First-principles data

r²SCAN run on Au6AgCr in No. 123 finished: interband ε2 (3 eV) = 8.1, interband ε2 (5 eV) = 5.3
r2SCAN+U run on MoK3F7 in No. 8 finished: electron density of states mass = 16 m_e, effective density of conduction states at 300 K = 1.7e+21 per cm³, distance to the next conduction band of its spin = 1.12 eV, distance to the conduction bottom of the other spin = 0.83 eV, hole density of states mass = 26 m_e, effective density of valence states at 300 K = 3.4e+21 per cm³
r²SCAN run on Al5O3N3 in No. 25 (remark: signs depend on the cell's orientation) finished: ions' part of the Pockels coefficient (r13) = 0.81 pm/V, ions' part of the Pockels coefficient (r23) = -0.67 pm/V, ions' part of the Pockels coefficient (r42) = -0.59 pm/V
RPA@r2SCAN run on HfV3C4 in Pm-3m finished: energy of mixing from HfC and VC in the Fm-3m structure = 125.4 meV/atom